Computed values

hybrid DFT (HSE06) predicts that Al2CuNi in R3m has a DOS within ~0.2 eV of EF of 0.260 states/eV per atom.
DFT-PBEsol predicts that Al5Ru3 in I4mm has a DOS within ~0.2 eV of EF of 0.346 states/eV per atom, a polycrystalline shear modulus in the Voigt-Reuss-Hill approximation of 87.97 GPa, a Hill Young's modulus EH of 224.9 GPa, a Hill-averaged Poisson ratio of 0.278, a vL (polycrystal) of 6.618 km/s and a S-wave velocity of the polycrystalline material of 3.668 km/s.